First-principles data

Task: estimate the DFT (r2SCAN) result for delta-AlHO2 (space group Pmn2_1) (T = 300 K).
Answer: median free path (heat carriers) 25 nm, median speed (heat carriers) 5.5 km/s and median lifetime (heat carriers) 4.5 ps

Task: estimate the DFT (r2SCAN) result for monoclinic CSi2V2Y2 (space group C2/m).
Answer: magnetic moment 0.00 μB/atom

Experimentally, Al on ZrO2 has a Schottky barrier for electrons of 1.6 eV (film, internal photoemission).
Task: estimate the r2SCAN+rVV10 with HSE06 band edges result for baddeleyite-structured ZrO2 (001) covered by Al (111).
Answer: electron barrier 0.87 eV

Task: estimate the DFT (r2SCAN) result for tetragonal CmMnPO (space group P4/nmm).
Answer: electron density of states mass 4.7 m_e, effective density of conduction states at 300 K 2.5e+20 per cm³, distance to the next conduction band of its spin 0.04 eV, hole mass 0.80 m_e, hole density of states mass 2.0 m_e and effective density of valence states at 300 K 6.9e+19 per cm³

Task: estimate the r2SCAN+rVV10 result for a film of P-42_1c Pd4Se (100) on P6_3/mmc Zr3Al3C5 (0001).
Answer: work of separation 3.92 J/m², shortest distance across 2.31 Å and contact potential 1.94 eV

Q: What does r2SCAN+rVV10 give for triclinic C14H8N2O9Ru3 (space group P-1)?
A: The energy above hull is 264 meV/atom, the cohesive energy is 5.46 eV/atom and the density is 2.41 g/cm³.

Task: estimate the DFT-PBEsol result for hexagonal NiO3Sr (space group P6_3/mmc).
Answer: electron effective mass 1.22 m_e

Task: estimate the DFT (r2SCAN) result for tetragonal Fe2IrMn (space group P4/mmm).
Answer: shear modulus 107 GPa, Young's modulus 270 GPa, Poisson ratio 0.26, density 11.6 g/cm³, hydrostatic bulk modulus 182 GPa and universal anisotropy index 1.3

Task: estimate the WC result for layered CrLiO2 (uniaxial strain ∥ [0001]: +1.6%) (remark: not the ground state; doubtful).
Answer: hole mass (harmonic mean over directions) 3.676 m_e

Q: What does r2SCAN+rVV10 give for triclinic C19H18N2O (space group P-1)?
A: The energy above hull is 178 meV/atom, the cohesive energy is 5.08 eV/atom and the density is 1.34 g/cm³.

Task: estimate the DFT (r2SCAN) result for orthorhombic SnTi3 (space group Cmcm) (remark: metallic, and in good metals electrons carry most of the heat).
Answer: electronic thermal conductivity by Wiedemann Franz at 300 K 8.2 W/(m K), longitudinal sound speed 5.56 km/s, transverse sound speed 2.95 km/s, mean sound speed 3.29 km/s, Debye temperature 374 K and minimum lattice thermal conductivity 0.93 W/(m K)

Task: estimate the r2SCAN+rVV10 result for C3H9Cl2CuNO2 (space group P21/c).
Answer: Curie temperature 1.1 K, mean field temperature 2.8 K, Curie Weiss temperature 2.8 K and magnon bandwidth 2.9 meV